Calculated properties

Calculations on Sc₂GeSe in Pmmn, No. 59 with SevenNet-l3i5 (machine-learned potential) yield a unit cell volume of 166.5 Å³, a number of atoms in the cell of 8 and a volume per atom of 20.82 Å³.

Calculations on HfNb₃Si₄ in Pm, No. 6 with PET-OMat-S (machine-learned potential) yield a unit cell volume (8 atoms) of 127.4 Å³.